La2Zr2O7 in Fd-3m by PET-MAD-S 1.6 (machine-learned potential) → volume of the conventional unit cell (Z = 8) 1259 Å³
silver manganese fluoride (Ag3MnF7) in P4/mbm, No. 127 by r²SCAN+rVV10 → volume of the conventional unit cell 282.0 Å³, number of formula units Z 2
ruthenium silicide (RuSi2) in Fm-3m, No. 225 by PET-MAD-S 1.6 (machine-learned potential) → volume of the conventional unit cell (Z = 4) 178.1 Å³, volume per atom 14.84 Å³
Co3Ga4 in R-3m by PBEsol → volume of the conventional unit cell (hexagonal axes) 266.0 Å³, number of formula units Z 3, volume per atom 12.67 Å³
Cu3VSe4 in P-43m by PET-MAD-S 1.6 (machine-learned potential) → volume of the conventional unit cell (8 atoms) 175.7 Å³, volume per atom 21.96 Å³
FePdAs2Se2 in P21 by LDA → volume of the conventional unit cell (12 atoms) 200.9 Å³
Li3BaSr2Bi3 in P63/mcm by r²SCAN+rVV10 → volume of the conventional unit cell 548.3 Å³, number of formula units Z 2, volume per atom 30.46 Å³
Ta2TeSe2 in Pm, No. 6 by PBEsol → volume of the conventional unit cell (Z = 2) 209.1 Å³
GaAlPBi in P-4m2, No. 115 by mBEEF → volume of the conventional unit cell (Z = 2) 205.4 Å³
Sc-Ni-Ag-Al compound Sc3Ni2AgAl3 in P-62m, No. 189 by r²SCAN → volume of the conventional unit cell 150.6 Å³, number of atoms in the cell 9
magnesium zinc selenide (Mg5Zn2Se7) in Immm, No. 71 by LDA → volume of the conventional unit cell 546.7 Å³, number of atoms in the cell 28
Ni8Pd2Al5Ga in I4/mmm by PET-OMat-S (machine-learned potential) → volume of the conventional unit cell 392.8 Å³, number of atoms in the cell 32